DFT results

When rhombohedral Tl₃PaPu₃Se₈ [R3̄m] is calculated with r2SCAN+rVV10, the DOS effective mass m_d* of the conduction band is 15 mₑ, the effective density of states in the conduction band at 300 K is 1.5e+21 cm⁻³, the CB1–CB2 separation within the CBM spin channel is 0.01 eV, the hole mass is 37 mₑ, the valence band DOS mass is 8.7 mₑ and the valence-band effective DOS at 300 K is 6.4e+20 cm⁻³. We ran r²SCAN on tetragonal Nb₂Rh₂GaSb [I4̄2d] and found that its DOS effective mass m_d* of the conduction band is 0.42 mₑ, its effective density of states in the conduction band at 300 K is 6.8e+18 cm⁻³, its CB1–CB2 separation is 0.00 eV, its hole mass is 0.50 mₑ, its valence band DOS mass is 0.89 mₑ and its valence-band effective DOS at 300 K is 2.1e+19 cm⁻³. When orthorhombic Ca₂MnCl₆ [Pnnm] is calculated with r2SCAN+U+rVV10, the DOS effective mass m_d* of the conduction band is 3.6 mₑ, the effective density of states in the conduction band at 300 K is 1.7e+20 cm⁻³, the CB1–CB2 separation within the CBM spin channel is 0.00 eV, the energy separation to the opposite-spin conduction band minimum is 0.42 eV, the hole mass is 6.7 mₑ and the valence band DOS mass is 8.9 mₑ. We ran r2SCAN+rVV10 on rhombohedral Ce₇FeBr₁₂ [R3̄] and found that its DOS effective mass m_d* of the conduction band is 4.3 mₑ, its effective density of states in the conduction band at 300 K is 2.2e+20 cm⁻³, its CB1–CB2 separation within the CBM spin channel is 0.00 eV, its hole mass is 5.9 mₑ, its valence band DOS mass is 7.0 mₑ and its valence-band effective DOS at 300 K is 4.7e+20 cm⁻³. We ran r2SCAN+rVV10 on Sc(HCO2)3 [R-3c] and found that its DOS effective mass m_d* of the conduction band is 5.9 mₑ, its effective density of states in the conduction band at 300 K is 3.6e+20 cm⁻³, its CB1–CB2 separation is 0.00 eV, its hole mass is 3.0 mₑ, its valence band DOS mass is 8.2 mₑ and its valence-band effective DOS at 300 K is 5.9e+20 cm⁻³. When hexagonal Ba₄Eu₄Zn₃PtO₁₅ [P6₃mc] is calculated with r²SCAN, the DOS effective mass m_d* of the conduction band is 15 mₑ, the effective density of states in the conduction band at 300 K is 1.4e+21 cm⁻³, the CB1–CB2 separation within the CBM spin channel is 0.00 eV, the energy separation to the opposite-spin conduction band minimum is 2.84 eV, the hole mass is 19 mₑ and the valence band DOS mass is 7.2 mₑ. We ran r²SCAN on monoclinic Na₃YIn₂O₆ [C2/m] and found that its DOS effective mass m_d* of the conduction band is 0.35 mₑ, its effective density of states in the conduction band at 300 K is 5.2e+18 cm⁻³, its CB1–CB2 separation is 3.57 eV, its hole mass is 4.5 mₑ, its valence band DOS mass is 8.7 mₑ and its valence-band effective DOS at 300 K is 6.4e+20 cm⁻³. We ran r²SCAN on rhombohedral ZnSn(SO₄)₂ [R3̄] and found that its DOS effective mass m_d* of the conduction band is 1.0 mₑ, its effective density of states in the conduction band at 300 K is 2.7e+19 cm⁻³, its CB1–CB2 separation is 1.00 eV, its hole mass is 2.4 mₑ, its valence band DOS mass is 8.3 mₑ and its valence-band effective DOS at 300 K is 6e+20 cm⁻³. We ran r2SCAN+rVV10 on Sr5InS6 [C2/m] and found that its DOS effective mass m_d* of the conduction band is 3.9 mₑ, its effective density of states in the conduction band at 300 K is 2e+20 cm⁻³, its CB1–CB2 separation within the CBM spin channel is 0.99 eV, its hole mass is 9.0 mₑ, its valence band DOS mass is 12 mₑ and its valence-band effective DOS at 300 K is 1e+21 cm⁻³. We ran r²SCAN on monoclinic AgGe₂AsS₆ [C2/c] and found that its DOS effective mass m_d* of the conduction band is 1.3 mₑ, its effective density of states in the conduction band at 300 K is 3.5e+19 cm⁻³, its CB1–CB2 separation is 0.13 eV, its hole mass is 0.94 mₑ, its valence band DOS mass is 1.6 mₑ and its valence-band effective DOS at 300 K is 4.8e+19 cm⁻³. When orthorhombic LaHf₂F₁₁ [Ibam] is calculated with r²SCAN, the DOS effective mass m_d* of the conduction band is 26 mₑ, the effective density of states in the conduction band at 300 K is 3.4e+21 cm⁻³, the CB1–CB2 separation is 0.00 eV, the hole mass is 9.9 mₑ, the valence band DOS mass is 10 mₑ and the valence-band effective DOS at 300 K is 8e+20 cm⁻³. We ran r2SCAN+rVV10 on trigonal Ba₂CaPo₃ [P3̄m1] and found that its DOS effective mass m_d* of the conduction band is 0.94 mₑ, its effective density of states in the conduction band at 300 K is 2.3e+19 cm⁻³, its CB1–CB2 separation is 1.20 eV, its hole mass is 0.55 mₑ, its valence band DOS mass is 0.55 mₑ and its valence-band effective DOS at 300 K is 1e+19 cm⁻³. When ZnCo(HPO3)2·5H2O [P-1] is calculated with r2SCAN+U, the DOS effective mass m_d* of the conduction band is 21 mₑ, the effective density of states in the conduction band at 300 K is 2.5e+21 cm⁻³, the CB1–CB2 separation within the CBM spin channel is 0.00 eV, the energy separation to the opposite-spin conduction band minimum is 0.96 eV, the valence band DOS mass is 17 mₑ and the valence-band effective DOS at 300 K is 1.7e+21 cm⁻³. When rhombohedral K₃USb₃Se₈ [R3̄m] is calculated with r2SCAN+rVV10, the DOS effective mass m_d* of the conduction band is 1.2 mₑ, the effective density of states in the conduction band at 300 K is 3.4e+19 cm⁻³, the CB1–CB2 separation within the CBM spin channel is 0.05 eV, the hole mass is 7.2 mₑ, the valence band DOS mass is 8.0 mₑ and the valence-band effective DOS at 300 K is 5.7e+20 cm⁻³. When cubic Ru₂Sb₂O₇ [Fd3̄m] is calculated with r²SCAN, the DOS effective mass m_d* of the conduction band is 5.4 mₑ, the effective density of states in the conduction band at 300 K is 3.2e+20 cm⁻³, the CB1–CB2 separation is 0.06 eV, the hole mass is 2.6 mₑ, the valence band DOS mass is 10 mₑ and the valence-band effective DOS at 300 K is 8.3e+20 cm⁻³. We ran r2SCAN+rVV10 on monoclinic C₈H₁₂Br₄ [P2₁/c] and found that its DOS effective mass m_d* of the conduction band is 3.8 mₑ, its effective density of states in the conduction band at 300 K is 1.8e+20 cm⁻³, its CB1–CB2 separation is 0.00 eV, its hole mass is 3.0 mₑ, its valence band DOS mass is 4.4 mₑ and its valence-band effective DOS at 300 K is 2.3e+20 cm⁻³. When rhombohedral CdBrCl [R3m] is calculated with r2SCAN+rVV10, the DOS effective mass m_d* of the conduction band is 0.33 mₑ, the effective density of states in the conduction band at 300 K is 4.8e+18 cm⁻³, the CB1–CB2 separation is 2.53 eV, the hole mass is 2.7 mₑ, the valence band DOS mass is 5.9 mₑ and the valence-band effective DOS at 300 K is 3.6e+20 cm⁻³. We ran r2SCAN+rVV10 on monoclinic C₆H₁₀ClN₃ [C2/c] and found that its DOS effective mass m_d* of the conduction band is 11 mₑ, its effective density of states in the conduction band at 300 K is 9e+20 cm⁻³, its CB1–CB2 separation is 0.00 eV, its hole mass is 7.4 mₑ, its valence band DOS mass is 5.4 mₑ and its valence-band effective DOS at 300 K is 3.2e+20 cm⁻³. When trigonal Ba₃Po₂Se [P3̄m1] is calculated with r2SCAN+rVV10, the DOS effective mass m_d* of the conduction band is 0.98 mₑ, the effective density of states in the conduction band at 300 K is 2.4e+19 cm⁻³, the CB1–CB2 separation is 1.20 eV, the hole mass is 0.67 mₑ, the valence band DOS mass is 1.1 mₑ and the valence-band effective DOS at 300 K is 3e+19 cm⁻³. We ran r²SCAN on trigonal FrSm(SeO₄)₂ [P3̄] and found that its DOS effective mass m_d* of the conduction band is 0.58 mₑ, its effective density of states in the conduction band at 300 K is 1.1e+19 cm⁻³, its CB1–CB2 separation is 1.17 eV, its hole mass is 8.4 mₑ, its valence band DOS mass is 13 mₑ and its valence-band effective DOS at 300 K is 1.2e+21 cm⁻³. When triclinic C₅H₅N₉O₆ [P1̄] is calculated with r2SCAN+rVV10, the DOS effective mass m_d* of the conduction band is 4.9 mₑ, the effective density of states in the conduction band at 300 K is 2.7e+20 cm⁻³, the CB1–CB2 separation is 0.08 eV, the hole mass is 6.0 mₑ, the valence band DOS mass is 11 mₑ and the valence-band effective DOS at 300 K is 9.7e+20 cm⁻³. We ran r2SCAN+rVV10 on rhombohedral RbLiTl₂Cl₈ [R32] and found that its DOS effective mass m_d* of the conduction band is 0.71 mₑ, its effective density of states in the conduction band at 300 K is 1.5e+19 cm⁻³, its CB1–CB2 separation is 0.30 eV, its hole mass is 2.7 mₑ, its valence band DOS mass is 3.8 mₑ and its valence-band effective DOS at 300 K is 1.8e+20 cm⁻³. We ran r2SCAN+rVV10 on monoclinic AlNSBr₃ [P2₁/c] and found that its DOS effective mass m_d* of the conduction band is 14 mₑ, its effective density of states in the conduction band at 300 K is 1.3e+21 cm⁻³, its CB1–CB2 separation is 0.00 eV, its hole mass is 2.7 mₑ, its valence band DOS mass is 2.6 mₑ and its valence-band effective DOS at 300 K is 1e+20 cm⁻³. When triclinic C₄H₅O₃F₃ [P1̄] is calculated with r2SCAN+rVV10, the DOS effective mass m_d* of the conduction band is 13 mₑ, the effective density of states in the conduction band at 300 K is 1.1e+21 cm⁻³, the CB1–CB2 separation is 0.15 eV, the hole mass is 4.8 mₑ, the valence band DOS mass is 5.3 mₑ and the valence-band effective DOS at 300 K is 3.1e+20 cm⁻³. We ran r²SCAN on monoclinic TlYBeF₆ [P2₁/m] and found that its DOS effective mass m_d* of the conduction band is 1.6 mₑ, its effective density of states in the conduction band at 300 K is 5.1e+19 cm⁻³, its CB1–CB2 separation is 0.00 eV, its hole mass is 3.2 mₑ, its valence band DOS mass is 7.9 mₑ and its valence-band effective DOS at 300 K is 5.5e+20 cm⁻³. We ran r²SCAN on orthorhombic KRa₂BiO₅ [Immm] and found that its DOS effective mass m_d* of the conduction band is 0.59 mₑ, its effective density of states in the conduction band at 300 K is 1.1e+19 cm⁻³, its CB1–CB2 separation is 2.26 eV, its hole mass is 3.3 mₑ, its valence band DOS mass is 6.2 mₑ and its valence-band effective DOS at 300 K is 3.9e+20 cm⁻³. When tetragonal K₂AuBr₇ [I4/mmm] is calculated with r2SCAN+rVV10, the DOS effective mass m_d* of the conduction band is 1.3 mₑ, the effective density of states in the conduction band at 300 K is 3.9e+19 cm⁻³, the CB1–CB2 separation is 0.68 eV, the hole mass is 0.40 mₑ, the valence band DOS mass is 3.4 mₑ and the valence-band effective DOS at 300 K is 1.6e+20 cm⁻³. When monoclinic C₂H₆O₂N₄ [P2₁/c] is calculated with r2SCAN+rVV10, the DOS effective mass m_d* of the conduction band is 3.2 mₑ, the effective density of states in the conduction band at 300 K is 1.4e+20 cm⁻³, the CB1–CB2 separation is 0.00 eV, the hole mass is 6.5 mₑ, the valence band DOS mass is 13 mₑ and the valence-band effective DOS at 300 K is 1.2e+21 cm⁻³. We ran r2SCAN+rVV10 on trigonal KNpSnCl₆ [P3̄1c] and found that its DOS effective mass m_d* of the conduction band is 18 mₑ, its effective density of states in the conduction band at 300 K is 1.9e+21 cm⁻³, its CB1–CB2 separation within the CBM spin channel is 0.00 eV, its energy separation to the opposite-spin conduction band minimum is 0.72 eV, its valence band DOS mass is 15 mₑ and its valence-band effective DOS at 300 K is 1.4e+21 cm⁻³. When C10H10Li2O8S2 [P21/c] is calculated with r2SCAN+rVV10, the DOS effective mass m_d* of the conduction band is 5.2 mₑ, the effective density of states in the conduction band at 300 K is 3e+20 cm⁻³, the CB1–CB2 separation is 0.00 eV, the hole mass is 3.5 mₑ, the valence band DOS mass is 4.0 mₑ and the valence-band effective DOS at 300 K is 2e+20 cm⁻³. When rhombohedral YIrH₆ [R3̄m] is calculated with r²SCAN, the DOS effective mass m_d* of the conduction band is 3.5 mₑ, the effective density of states in the conduction band at 300 K is 1.7e+20 cm⁻³, the CB1–CB2 separation is 1.14 eV, the hole mass is 0.37 mₑ, the valence band DOS mass is 0.71 mₑ and the valence-band effective DOS at 300 K is 1.5e+19 cm⁻³. When orthorhombic RbLiTiO₃ [Cmcm] is calculated with r²SCAN, the DOS effective mass m_d* of the conduction band is 2.9 mₑ, the effective density of states in the conduction band at 300 K is 1.2e+20 cm⁻³, the CB1–CB2 separation is 0.79 eV, the hole mass is 2.2 mₑ, the valence band DOS mass is 6.0 mₑ and the valence-band effective DOS at 300 K is 3.7e+20 cm⁻³.